Formula & Symmetry & Functional & Result \\
\hline
cesium calcium antimonide (CsCaSb) & P6₃/mmc, hexagonal & r²SCAN+rVV10 & conventional cell volume 269.5 Å³; number of formula units Z 2 \\
Sc4CuIn3 & P4/mmm & r²SCAN & conventional cell volume (Z = 1) 167.9 Å³; volume per atom 20.99 Å³ \\